Calculated properties

When orthorhombic LaCoSn₂ [Cmcm] is calculated with r2SCAN, the mean Bader charge (La) is 1.43 e, the mean Bader charge (Co) is -0.53 e and the mean Bader charge (Sn) is -0.45 e. We ran HSE06 on Sr2GdNbO6 [P21/c] and found that its calculated band gap is 4.72 eV. We ran r2SCAN on trigonal MgIn₆Sn₂ [P3̄m1] and found that its nearest neighbours (In–Sn) is 3.04 Å and its nearest neighbours (Mg–In) is 3.23 Å. We ran DSH on a cadmium-for-copper substitution in triclinic Rb₂CuTaSe₄ [P1̄] (1 of 4 replaced) and found that its calculated widest gap near the Fermi level is 2.268 eV, its calculated gap between filled and empty levels is 1.092 eV, its net spin moment of the cell is 1 μB and its largest spin moment on one atom is 0.491 μB.